{"formula": "orthorhombic SnCs₂Sb₂", "sg": "Ibam", "xc": "r2SCAN+rVV10", "lowest zone-center optical phonon frequency [cm^-1]": 37, "highest phonon frequency at Γ with the non-analytical term correction [cm^-1]": 189}
{"formula": "orthorhombic Cs₃SbO₄", "sg": "Pnma", "xc": "r2SCAN+rVV10", "lowest zone-center optical phonon frequency [cm^-1]": 22, "highest phonon frequency at Γ with the non-analytical term correction [cm^-1]": 746}
{"formula": "tetragonal LaLiSb₂", "sg": "P4/nmm", "xc": "r²SCAN", "lowest zone-center optical phonon frequency [cm^-1]": -72, "highest Γ-point phonon frequency without LO–TO splitting [cm^-1]": 354}
{"formula": "tetragonal HgTl₃Br₅", "sg": "P4/mmm", "xc": "r2SCAN+rVV10", "lowest zone-center optical phonon frequency [cm^-1]": 11, "highest phonon frequency at Γ with the non-analytical term correction [cm^-1]": 205, "mean polar phonon frequency [cm^-1]": 22}
{"formula": "rhombohedral KSbP₂O₈", "sg": "R-3", "xc": "r2SCAN+rVV10", "lowest zone-center optical phonon frequency [cm^-1]": 99, "highest phonon frequency at Γ with the non-analytical term correction [cm^-1]": 1297}
{"formula": "hexagonal Nb₃Na₂RbO₉", "sg": "P6mm", "xc": "r2SCAN+rVV10", "lowest zone-center optical phonon frequency [cm^-1]": -38, "highest phonon frequency at Γ with the non-analytical term correction [cm^-1]": 859}
{"formula": "LiZrPdTl", "sg": "F-43m", "xc": "r2SCAN+rVV10", "lowest zone-center optical phonon frequency [cm^-1]": 136, "highest phonon frequency at Γ with the non-analytical term correction [cm^-1]": 372}
{"formula": "LiCdSb", "sg": "F-43m", "xc": "r2SCAN+rVV10", "lowest zone-center optical phonon frequency [cm^-1]": 131, "highest phonon frequency at Γ with the non-analytical term correction [cm^-1]": 271, "mean polar phonon frequency [cm^-1]": 153}